| compound | symmetry | functional | result |
|---|---|---|---|
| ThNCl | P4/nmm, #129 | r2SCAN+rVV10 | cell volume V (6 atoms) 115.4 Å³ |
| Rb2Mn3S4 | Fmmm, #69 | r²SCAN | cell volume 931.3 Å³; number of atoms in the cell 36 |
| HgSn3Te3Se | Amm2, #38 | MS-PBEl | volume of the unit cell (16 atoms) 497.1 Å³ |
| LaYO3 | P-3m1, #164 | GGA-PBE | volume of the unit cell (10 atoms) 151.9 Å³ |
| La2Br | P-3m1, #164 | r2SCAN+rVV10 | unit cell volume (Z = 2) 220.0 Å³; volume per atom 36.67 Å³ |
| BeCdHgS3 | P3m1 | GGA-PBEsol | unit cell volume (Z = 1) 127.6 Å³; volume per atom 21.26 Å³ |
| MgTa2C | P6_3/mmc, #194 | MACE-MPA-0 (machine-learned potential) | cell volume V (8 atoms) 123.9 Å³ |
| A15 V3Sb | Pm-3n, #223 | MACE-MPA-0 (machine-learned potential) | unit cell volume (8 atoms) 121.1 Å³ |
| AgBC4N4 | P-43m, #215 | HSE | unit cell volume 193.5 Å³; number of formula units Z 1; volume per atom 19.35 Å³ |
| PbCuTe2O7 | Pbcm | r²SCAN | unit cell volume (44 atoms) 599.7 Å³ |
| Ba2HgAsBi | Cmc21 | GGA-PBEsol | unit cell volume 696.2 Å³; number of formula units Z 4 |
| WSeS | C2/m, #12 | MACE-MPA-0+D3(BJ) (machine-learned potential) | volume of the unit cell 463.2 Å³; number of formula units Z 8; volume per atom 19.30 Å³ |
| Zr3Pt2PdZn3 | P-62m, #189 | PET-OMAD-S (machine-learned potential) | volume of the unit cell 152.0 Å³; number of atoms in the cell 9 |
| Td-WTe2 | - | r2SCAN+D3(BJ) | unit cell volume (12 atoms) 312.8 Å³; volume per atom 26.06 Å³ |
| Co8(TeO4)(SO4)7 | Pm | r2SCAN+U | volume of the unit cell (48 atoms) 549.6 Å³ |
| La2Ru4Ge3P | P4mm, #99 | r²SCAN | cell volume (Z = 1) 183.8 Å³; volume per atom 18.38 Å³ |